Simulation summary

| formula | space group | theory | result |
|---|---|---|---|
| WHfSi₂O₈ | C2/m, no. 12 | PBE+D3(BJ) | unit cell volume 295.3 Å³; number of formula units Z 2 |
| In₂GaN₃ | Imm2, no. 44 | MS2 | unit cell volume (Z = 2) 168.3 Å³ |
| ZnBaNa₂Sb₂ | Pmc2₁, no. 26 | r²SCAN+rVV10 | unit cell volume 352.6 Å³; number of formula units Z 2 |
| Pd4Cu3Ga | I4/mmm | r2SCAN meta-GGA | unit cell volume 215.2 Å³; number of atoms in the cell 16 |
| CuLi₃H₄ | Pmn2₁, no. 31 | r2SCAN meta-GGA | unit cell volume (Z = 2) 144.5 Å³; volume per atom 9.030 Å³ |
| ZnMgAl₄S₈ | F-43m, no. 216 | MACE-MPA-0 (machine-learned potential) | unit cell volume 1050 Å³; number of formula units Z 4 |
| SnGa₅Zn | P4/mmm, no. 123 | r2SCAN meta-GGA | unit cell volume 136.9 Å³; number of formula units Z 1; volume per atom 19.56 Å³ |
| Au₂BaP₄ | Fddd, no. 70 | r2SCAN meta-GGA | unit cell volume (Z = 8) 1305 Å³ |
| rock-salt titanium nitride | Fm-3m, no. 225 | DFT-LDA | unit cell volume (8 atoms) 72.85 Å³; volume per atom 9.106 Å³ |
| vanadium diantimonide | I4/mcm, no. 140 | PET-OMat-S (machine-learned potential) | unit cell volume (12 atoms) 244.8 Å³; volume per atom 20.40 Å³ |
| SnCu₂Ag | F-43m, no. 216 | DFT (PBE) | unit cell volume 262.4 Å³; number of atoms in the cell 16; volume per atom 16.40 Å³ |
| Cu₃Cs₃Sb₂ | C2/m, no. 12 | HSEsol | unit cell volume 574.1 Å³; number of atoms in the cell 16 |
| SiGe | P-4m2, no. 115 | DFT-LDA | unit cell volume 167.5 Å³; number of atoms in the cell 8; volume per atom 20.94 Å³ |
| WSe3 | P4/ncc | rev-vdW-DF2 | unit cell volume 472.6 Å³; number of formula units Z 4 |
| Bh PtCo | - | MEAM (force field) | unit cell volume 27.27 Å³; number of atoms in the cell 2; volume per atom 13.63 Å³ |
| GaAlSr₂Si₂H₂ | Pm, no. 6 | r2SCAN meta-GGA | unit cell volume 151.5 Å³; number of formula units Z 1 |
| InAl4Sb3As2 | I-4m2 | HSE06 hybrid DFT | unit cell volume 555.7 Å³; number of atoms in the cell 20; volume per atom 27.79 Å³ |
| Mn₂Ge | P-62m, no. 189 | r2SCAN meta-GGA | unit cell volume (9 atoms) 126.9 Å³; volume per atom 14.10 Å³ |
| HgAg₂GeS₃Te | Cm, no. 8 | HSE06 hybrid DFT | unit cell volume (Z = 2) 404.6 Å³ |
| Cu4Sn7S16 | R3m | r2SCAN meta-GGA | unit cell volume (hexagonal axes) 1716 Å³; number of formula units Z 3 |
| AlIn₂ScN₄ | P2/m, no. 10 | MACE-MPA-0 (machine-learned potential) | unit cell volume (8 atoms) 92.22 Å³; volume per atom 11.53 Å³ |
| InNi₄Ca | F-43m, no. 216 | r2SCAN meta-GGA | unit cell volume 339.8 Å³; number of formula units Z 4 |
| Zn₂CuNb | Cmmm, no. 65 | HSE06 hybrid DFT | unit cell volume 116.0 Å³; number of formula units Z 2 |
| Zr2TiCu2In3 | Amm2 | r2SCAN meta-GGA | unit cell volume (Z = 2) 301.5 Å³ |